Computed values

* SrAl4 (space group I4/mmm), on the lattice of SrMg4: DFT-r2SCAN resistivity times mean free path, ρλ (along c) 9.167 10⁻¹⁶ Ω m²
* lanthanum gold zinc boride LaAu2Zn2B (space group P4/mmm), cell parameters taken from LaRh2Zn2B: DFT-r2SCAN resistivity times mean free path, ρλ (along c) 29.86 10⁻¹⁶ Ω m²
* TiMoGe (space group I4/mmm): DFT-r2SCAN resistivity times mean free path, ρλ (along c) 12.49 10⁻¹⁶ Ω m²